Calculated properties

According to DFT-r2SCAN, a random alloy of Gd0.25Y0.75TaO4 in C2/c has an alloy interaction parameter of 0.019 eV per shared site, a density ρ of 7.86 g/cc and a (V − V_Vegard)/V_Vegard of 0.0 %.